crystal; space group; functional; remark; result
Ti5Pd; P4/mmm; EAM (force field); -; "unit cell volume 105.0 Å³; number of formula units Z 1"
MgZnHf2O6; R3; PET-OMat-S+D3(BJ) (machine-learned potential); -; "unit cell volume (hexagonal axes) 345.3 Å³; number of formula units Z 3"
rock-salt magnesium selenide; Fm3̄m; r²SCAN+D3(BJ); -; "unit cell volume 160.5 Å³; number of formula units Z 4"
monoclinic Cu₄ZnO₃ (copper zinc oxide); P2/m; r²SCAN; -; "unit cell volume 358.4 Å³; number of atoms in the cell 32"
rhombohedral NaSnBr₃ (sodium tin tribromide); R3c; r²SCAN+rVV10; -; "unit cell volume (hexagonal axes, 30 atoms) 973.2 Å³; volume per atom 32.44 Å³"
tetragonal MgLaZnIn₂ intermetallic; I4̄m2; PET-MAD-S 1.6 (machine-learned potential); -; "unit cell volume 241.7 Å³; number of atoms in the cell 10"
tetragonal KCa₂CuO₂Cl₃; P4/nmm; r²SCAN; -; "unit cell volume 362.9 Å³; number of formula units Z 2"
trigonal Ga₆P₂NAs₃; P31m; PET-OMat-S (machine-learned potential); -; "unit cell volume 244.7 Å³; number of atoms in the cell 12"
WAs2; I4/mmm; PBE+D3(BJ); -; unit cell volume (6 atoms) 103.7 Å³
cubic TlPdCl₃ (thallium palladium chloride); Pm3̄m; r²SCAN+rVV10; -; "unit cell volume 116.7 Å³; number of formula units Z 1"
scheelite-type barium tungsten oxide; I4₁/a; PET-OMAD-S (machine-learned potential); -; unit cell volume (24 atoms) 396.9 Å³
cubic V₆CoPd intermetallic; Pm3̄; BEEF-vdW; -; "unit cell volume 106.5 Å³; number of atoms in the cell 8"
trigonal Co₂Ni₃Cu intermetallic; P3̄m1; MACE-MPA-0 (machine-learned potential); -; unit cell volume (12 atoms) 133.5 Å³
Ge2NPO; Cc; MACE-MPA-0 (machine-learned potential); -; "unit cell volume 341.2 Å³; number of formula units Z 4"
rhombohedral ordered KCl₀.₅Br₀.₅; R3̄m; CHGNet 0.3.0+D3(BJ) (machine-learned potential); -; unit cell volume (hexagonal axes, 12 atoms) 394.6 Å³
tetragonal MgTe (magnesium telluride); P4₂/mnm; PET-MAD-S 1.6+D3(BJ) (machine-learned potential); -; unit cell volume (8 atoms) 276.7 Å³
orthorhombic Zn₂VN₃ (zinc vanadium nitride); Cmc2₁; r²SCAN+rVV10; -; unit cell volume (Z = 4) 272.9 Å³
orthorhombic ordered Ta₀.₅Nb₀.₅As₀.₅P₀.₅; Imm2; PBE; -; "unit cell volume 134.2 Å³; number of atoms in the cell 8"
monoclinic Tl₂O₃ (dithallium trioxide); P2₁; r²SCAN; -; "unit cell volume 290.2 Å³; number of formula units Z 4; volume per atom 14.51 Å³"
tetragonal CuCrTeO₆; P4₂nm; r²SCAN+U; -; unit cell volume (Z = 2) 185.8 Å³
TaNbMoS6; Cm; r²SCAN+D3(BJ); -; unit cell volume (Z = 2) 348.6 Å³
rhombohedral ordered Ge₀.₈₇₅Sn₀.₁₂₅; R3; LDA; -; unit cell volume (hexagonal axes, 24 atoms) 515.3 Å³
monoclinic SrNiCuAu intermetallic; Pm; LDA; -; "unit cell volume 157.2 Å³; number of atoms in the cell 8"
BaInCuS3; Cmcm; LDA; -; unit cell volume (Z = 4) 502.9 Å³
triclinic RbPaI₂Br₈; P1̄; r²SCAN+rVV10; -; "unit cell volume 447.7 Å³; number of formula units Z 1"
cubic EuB₆ (europium hexaboride); Pm3̄m; HSE06+D3; -; unit cell volume (Z = 1) 70.35 Å³
tetragonal ZrV₂CuN (zirconium vanadium copper nitride); P4/mmm; PET-OMAD-S (machine-learned potential); -; "unit cell volume 65.50 Å³; number of formula units Z 1"
hexagonal ordered W₀.₅Mo₀.₅S₂; P6̄m2; rev-vdW-DF2; -; "unit cell volume 107.6 Å³; number of atoms in the cell 6; volume per atom 17.93 Å³"
cubic Cs₃SO₄F; P4̄3m; SevenNet-l3i5 (machine-learned potential); -; "unit cell volume 217.5 Å³; number of atoms in the cell 9"
hexagonal ZrSe₂ (zirconium(IV) selenide); P6₃/mmc; GFN1-xTB (tight binding); doubtful: it relaxed to a cell whose proportions differ from the given one's by over 8%; unit cell volume (Z = 2) 143.5 Å³
rhombohedral WNbMo₃ intermetallic; R3m; r²SCAN; -; "unit cell volume (hexagonal axes) 241.2 Å³; number of atoms in the cell 15"
cubic MnIr₂Ge (manganese iridium germanide); Fm3̄m; r²SCAN; -; unit cell volume (16 atoms) 225.1 Å³